1. Ba4HfTi3O12 in I4mm, no. 107, migration of the oxygen vacancy, ion charge: -2, path: the easiest that leads in all three directions: r2SCAN on a learned potential's paths migration energy for three-dimensional diffusion 0.64 eV
2. ZnGa2O4 in Imma, no. 74, zinc hopping between interstitial positions, ion charge: 2, path: the easiest that leads in all three directions: r2SCAN on a learned potential's paths migration energy for three-dimensional diffusion 0.86 eV
3. Sc6SbS4 in Cmcm, S migration by the vacancy mechanism, path: the easiest that leads in all three directions: r2SCAN on a learned potential's paths migration energy for three-dimensional diffusion 3.30 eV